| formula | symmetry | system | theory | remark | result |
|---|---|---|---|---|---|
| Mg$_8$B$_5$N$_{10}$I | Imma | Li dopant on a Mg site, Wyckoff site 8i, x = 0.2, y = 0.25, z = 0.03 | r²SCAN with HSE06 band edges | further charges may be stable | (0/1-) charge transition level above the VBM 1.14 eV; (0/1-) charge transition level below the CBM 2.79 eV |
| amorphous molybdenum-silicon-nitrogen (36 at.% Mo, 17 at.% Si and 47 at.% N) | - | - | DFT-r2SCAN | a learned potential made the glass; this method failed its lab check | total thermal conductivity κ$_{tot}$ at 600 K 3.56 W/mK |
| ScLaO$_3$ | I4/mcm | - | DFT-r2SCAN | - | average QTAIM atomic volume of La 18.6 Å^3; average QTAIM atomic volume of Sc 7.8 Å^3; average QTAIM atomic volume of O 13.2 Å^3 |
| AgPd$_9$Ti$_2$ | P4/mmm | - | DFT-r2SCAN | - | (ρλ)_max (worst transport axis) 29.3 ×10⁻¹⁶ Ω m² |
| ZrRu on F-terminated diamond(111) | - | - | DFT-r2SCAN | - | interface energy per unit area -4.27 J/m² |
| SnPbCo$_2$W$_2$Ta$_2$ | Cmcm | - | DFT-r2SCAN | - | energy relative to competing phases 132 meV atom⁻¹; density of states at the Fermi level 0.37 per eV per atom |
| W$_7$Ti | Im-3m | - | DFT-r2SCAN | - | unscreened plasma frequency 5.8 eV; RMS Fermi speed 0.79 ×10⁶ m/s; spin-summed density of states at the Fermi energy 0.33 per eV per atom; electron-phonon coupling strength 0.17; electron-phonon coupling parameter for transport 0.17; phonon energy at 50% of the integrated transport EPC strength λ$_{tr}$ 20 meV |
| TiNaRb$_2$Cl$_6$ | C2/m | - | r²SCAN+U+rVV10 | - | electron effective mass 10.00 m_0 |
| PaCa$_3$Na$_2$Se$_6$ | C2/m | - | r²SCAN+rVV10 | - | volume magnetization μ$_{0M}$ 0.038 T |
| UAs$_2$O$_6$ | C2/m | - | r²SCAN+rVV10 shifted to the HSE06 gap | - | refractive index at 589 nm at 26° to the c axis 2.05; n(589 nm) at 39° from the a axis 2.22; refractive index along the b axis at 589 nm 2.28 |
| Fe$_5$Ta$_4$Hf | P4/mmm | - | DFT-r2SCAN | - | real dielectric function ε$_1$(633 nm) 8.6; imaginary dielectric function ε$_2$(633 nm) 25 |
| NaFrF$_2$ | P4/nmm | - | DFT-r2SCAN | - | ⟨q$_{Bader}$⟩(Fr) 0.91 e; ⟨q$_{Bader}$⟩(Na) 0.89 e; ⟨q$_{Bader}$⟩(F) -0.90 e |
| In$_5$Co$_2$Sr | Immm | - | DFT-r2SCAN | With all its spins parallel, the crystal lies 95 meV per spin above this order in r2SCAN, which is far more than in the model. So its spins don't follow the model, and none of these values can be relied on | mean combined spin moment of each Co atom and the polarization it induces 1.41 μB |
| NiCaC | P4$_2$/mmc | lattice fixed to that of CaNiN | SOGGA | without LO-TO splitting | highest Γ-point phonon frequency 944 cm⁻¹ |
| YRbTe$_2$ | P6$_3$/mmc | (10-10) surface plane, terminated by Rb (out of RbTe$_2$), with 2 Te (out of RbTe$_2$) and 2 Y beneath, from the bulk band edges | DFT-HSE06 | - | surface electron affinity 2.39 eV |
| chalcopyrite GaAgSe$_2$ | - | Mg dopant on a Ga site, in the growth environment that most promotes this defect | r²SCAN+rVV10 with HSE06 band edges | - | defect formation energy with E$_F$ halfway between the VBM and CBM 0.34 eV |
| RuCaGe | P4/nmm | - | DFT-r2SCAN | - | minimum Ru–Ge interatomic distance 2.48 Å; minimum Ca–Ru interatomic distance 3.00 Å |
| Fe4RuIr5 | P4/mmm | - | DFT-r2SCAN | - | N(E$_F$) with SOC 0.63 per eV per atom; binding energy per atom relative to free atoms (SOC included) 5.79 eV/atom |
| Sn$_2$AgCa$_3$ | Pnma | - | DFT-r2SCAN | - | orbital-resolved DOS at E$_F$ for Ca 3d (eV⁻¹ per Ca atom) 0.27; orbital-resolved DOS at E$_F$ for Ag 4d (eV⁻¹ per Ag atom) 0.076; orbital-resolved DOS at E$_F$ for Sn 5s (eV⁻¹ per Sn atom) 0.008; orbital-resolved DOS at E$_F$ for Sn 5p (eV⁻¹ per Sn atom) 0.70 |
| Al$_4$CuCoTi$_2$ | R-3m | +1% biaxial strain parallel to (11-20), zero out-of-plane strain | EAM (force field) | - | E(ε) − E(0) 1.098 meV atom⁻¹; average in-plane stress (tensile positive) 1.044 GPa |
| NbPbF$_6$ | C2/m | - | DFT-HSE06 | - | largest magnitude of the magnetisation integrated over one Nb-centred atomic sphere 0.49 μB |
| W$_4$V$_3$Ti | Pmmm | - | DFT-r2SCAN | - | interband ε$_2$ averaged over 800–2500 nm 30 |
| ordered Hf$_{0.5}$Zr$_{0.5}$O$_2$ | Pc | Ta dopant on a Hf site neighboring an Y dopant on a Hf site, chemically ordered alloy | DFT-HSE06 | some electrons of Ta_Hf–Y_Hf(-4) may be the host's own; some electrons of Ta_Hf(-3) may be the host's own | pair binding energy (energy cost of separating the pair) for (Ta$_{\mathrm{Hf}}$–Y$_{\mathrm{Hf}}$)′′′′ from Ta$_{\mathrm{Hf}}$′′′ + Y$_{\mathrm{Hf}}$′ -0.29 eV |
| Zr3RuB7 | Cmcm | - | DFT-r2SCAN | - | interband contribution to ε$_2$ at 3 eV 15; interband contribution to ε$_2$ at 5 eV 9.9 |
| La2AgZn4Al3 | P-4m2 | - | DFT-r2SCAN | - | interband contribution to ε$_2$ at 0.5 eV 70; interband contribution to ε$_2$ at 0.75 eV 36; interband contribution to ε$_2$ at 1 eV 25; interband contribution to ε$_2$ at 1.25 eV 23; interband contribution to ε$_2$ at 1.5 eV 23; interband contribution to ε$_2$ at 2 eV 21 |
| Ga2P3O9F3 | P63/m | - | DFT-r2SCAN | - | cell volume per atom 12.6 Å³ per atom |
| InCu$_3$La$_2$ | Fmmm | - | DFT-r2SCAN | - | electric field gradient V$_{zz}$ at In 5.47 ×10²¹ V/m²; asymmetry parameter η of the In EFG tensor 0.77; magnitude of e²qQ/h at the In site 102 MHz; frequency of the uppermost In NQR line 16.2 MHz |
| Ir$_3$RuFe$_4$ | I4/mmm | - | DFT-r2SCAN | - | 3d-projected electron count per Fe site in the occupied bands 6.4; iron 3d band centre (filled states only, Fermi level at zero) -3.55 eV; 4d-projected electron count per Ru site in the occupied bands 7.5; ruthenium 4d band centre (filled states only, Fermi level at zero) -2.51 eV; 5d-projected electron count per Ir site in the occupied bands 8.1; iridium 5d band centre (filled states only, Fermi level at zero) -3.26 eV |
| ordered FeNi$_6$In$_{0.5}$Ga$_{0.5}$ | I4/mmm | - | PBEsol+DMFT | - | maximum dynamically screened moment of a d shell in the paramagnetic state 2.507 μB; largest instantaneous d-shell magnetic moment 2.747 μB |
| Sn4TeS3 | Pmn21 | - | r²SCAN+rVV10 | - | mass per unit volume 5.18 g/cm3 |
| zinc-blende ZnS | - | - | PBEsol, with HSE06's band energies | - | ambipolar carrier mobility 85 cm²/(V s) |
| SnHf$_2$O$_6$ | C2/m | ion: O, by: vacancy, directions: 3 | a search for hops corrected in HSE06 (with a learned potential, which alone relaxed some or all structures) | here with no correction for the supercell's size | activation energy for oxygen migration in all three dimensions by the vacancy mechanism, calculated with HSE06 1.50 eV |